{"formula": "K3Zn2(OH)2F5", "sg": "C2", "xc": "r²SCAN", "formation energy [eV per atom]": -2.28}
{"formula": "hexagonal trilithium phosphide", "case": "O_{P}", "xc": "r2SCAN with HSE06 band edges", "transition level above valence band (+1/0) [eV]": 1.27, "transition level below conduction band (+1/0) [eV]": 0.04}
{"formula": "monoclinic ScInAl2N4", "sg": "P2/m, No. 10", "case": "pressure: 2 GPa", "xc": "DD-r2SCANH", "calculated smallest direct gap [eV]": 3.304}
{"formula": "hexagonal La3RhGa3Ge2", "sg": "P-62m, No. 189", "xc": "r²SCAN", "mean interband ε2 from 800 to 2500 nm": 21}